First-principles data

Q: What does r2SCAN give for Fe₄AuGeC₂ (P-6m2, no. 187)?
A: The lowest optical phonon at the zone centre (negative if imaginary) is 40.74 cm⁻¹.

Task: estimate the PBEsol result for CaCo2Si2N (I4/mmm).
Answer: lowest optical phonon at the zone centre (negative if imaginary) 143.7 cm⁻¹

Task: estimate the MACE-MPA-0 (machine-learned potential) result for Mg₃IrGa₃Ge₂ (P-62m, no. 189).
Answer: lowest optical phonon at the zone centre (negative if imaginary) 76.41 cm⁻¹

Task: estimate the r2SCAN result for InMoO₄F (C2/m, no. 12) (at 3 GPa).
Answer: lowest optical phonon at the zone centre (negative if imaginary) 18.28 cm⁻¹, mean electronic relative permittivity 3.235 and long-wavelength refractive index (mean over directions) 1.798

Task: estimate the SevenNet-0 (machine-learned potential) result for Zr₂AlC (R3m, no. 160).
Answer: lowest optical phonon at the zone centre (negative if imaginary) 119.3 cm⁻¹

Q: What does PBEsol give for HfZr₂NbN₄ (Pmmm, no. 47)?
A: The lowest optical phonon at the zone centre (negative if imaginary) is 111.4 cm⁻¹.

Task: estimate the PET-OMat-S (machine-learned potential) result for InScCu2O2Te2 (P4mm) (at 5 GPa).
Answer: lowest optical phonon at the zone centre (negative if imaginary) 50.04 cm⁻¹

Task: estimate the PET-OMat-S (machine-learned potential) result for Fe₄Ir (I4/m, no. 87).
Answer: lowest optical phonon at the zone centre (negative if imaginary) 148.0 cm⁻¹

Q: What does r2SCAN give for InMnVBr₆ (P312, no. 149)?
A: The lowest optical phonon at the zone centre (negative if imaginary) is 37.41 cm⁻¹.

Task: estimate the PBEsol result for KNdSe₂ (R-3m, no. 166).
Answer: lowest optical phonon at the zone centre (negative if imaginary) 94.61 cm⁻¹

Q: What does PBEsol give for Sn₂HfSiO₈ (Cmmm, no. 65)?
A: The lowest optical phonon at the zone centre (negative if imaginary) is 72.81 cm⁻¹, the mean electronic relative permittivity is 4.398 and the long-wavelength refractive index (mean over directions) is 2.097.

Q: What does MACE-MPA-0 (machine-learned potential) give for RuCo₂Ni₂ (R-3m, no. 166) ((0001)-plane biaxial strain: -0.8%)?
A: The lowest optical phonon at the zone centre (negative if imaginary) is 81.40 cm⁻¹.

Task: estimate the r2SCAN result for Fe₂RuZn₃ (P4/mmm, no. 123) (in the unit cell of Fe₂RuAl₃) (remark: doubtful: it relaxed to a cell whose proportions differ from the given one's by over 8%).
Answer: lowest optical phonon at the zone centre (negative if imaginary) 116.5 cm⁻¹

Q: What does GAM give for VWRhPt (Pmmm, no. 47)?
A: The lowest optical phonon at the zone centre (negative if imaginary) is 137.4 cm⁻¹.

Q: What does GFN1-xTB (tight binding) give for SnGeSi₆ (Cm, no. 8)?
A: The lowest optical phonon at the zone centre (negative if imaginary) is 51.95 cm⁻¹.

Q: What does MACE-MPA-0 (machine-learned potential) give for Sc₃AlN (P6₃/mmc, no. 194)?
A: The lowest optical phonon at the zone centre (negative if imaginary) is 90.67 cm⁻¹.